According to r2SCAN + spin-orbit coupling, low-temperature argyrodite Li6AsS5I has a S (undoped, τ ∝ 1/DOS, 900 K) of -928 uV/K.